r2SCAN+SOC run on hexagonal CeFe2Mg3 in #191 (remark: doubtful) finished: total magnetic moment per formula unit = 0.01 μB